Calculated properties

r²SCAN predicts that V4Cr5 [I4/mmm] has an enthalpy of formation of 0.03 eV atom⁻¹.